First-principles data

At the r2SCAN level, Li3SiB3O8 (space group P2, no. 3) shows a volume of the conventional unit cell (Z = 1) of 122.8 Å³.
At the PET-OMat-S (machine-learned potential) level, CdSnPAs (space group R3m, no. 160) shows a volume of the conventional unit cell (hexagonal axes) of 339.3 Å³ and a number of formula units Z of 3.
According to rVV10, Sn4PtS8Se2 (space group Cm) has a volume of the conventional unit cell (Z = 2) of 707.7 Å³ and a volume per atom of 23.59 Å³.
At the MACE-MPA-0+D3(BJ) (machine-learned potential) level, InAlZnO4 (space group R3m, no. 160) shows a volume of the conventional unit cell (hexagonal axes) of 239.8 Å³ and a number of formula units Z of 3.
According to LDA, AgHgF3 (space group Pm-3m, no. 221) has a volume of the conventional unit cell of 80.77 Å³, a number of formula units Z of 1 and a volume per atom of 16.15 Å³.
At the LDA level, rock-salt KCl (space group Fm-3m) shows a volume of the conventional unit cell (8 atoms) of 223.6 Å³.
At the PBE+D3(BJ) level, Cd2BiPTe6 (space group P31m) shows a volume of the conventional unit cell (10 atoms) of 295.9 Å³ and a volume per atom of 29.59 Å³.
According to r2SCAN, BaCl2·2H2O (space group C2/c) has a volume of the conventional unit cell of 517.3 Å³ and a number of atoms in the cell of 36.
According to mBEEF, FrAlTe2 (space group P63/mmc, no. 194) has a volume of the conventional unit cell of 277.5 Å³ and a number of formula units Z of 2.
According to r2SCAN, Ca2La3Sn3 (space group P63/mcm) has a volume of the conventional unit cell (Z = 2) of 536.6 Å³ and a volume per atom of 33.54 Å³.
According to PBEsol, BaCaAu4Si4 (space group Cmmm, no. 65) has a volume of the conventional unit cell of 392.0 Å³, a number of formula units Z of 2 and a volume per atom of 19.60 Å³.
According to r2SCAN+rVV10, Cs3Br2Cl (space group Immm, no. 71) has a volume of the conventional unit cell of 542.3 Å³ and a number of atoms in the cell of 12.
According to rev-vdW-DF2, InN (space group P-6m2, no. 187) has a volume of the conventional unit cell (2 atoms) of 27.32 Å³.
At the optB86b-vdW level, Pt2RhAl (space group P4/mmm, no. 123) shows a volume of the conventional unit cell of 57.84 Å³, a number of atoms in the cell of 4 and a volume per atom of 14.46 Å³.
According to r2SCAN, Nb3Re2RuGe3 (space group Ima2, no. 46) has a volume of the conventional unit cell of 564.8 Å³, a number of atoms in the cell of 36 and a volume per atom of 15.69 Å³.
At the PET-OMAD-S (machine-learned potential) level, PdCu4Sb (space group F-43m) shows a volume of the conventional unit cell of 326.2 Å³, a number of atoms in the cell of 24 and a volume per atom of 13.59 Å³.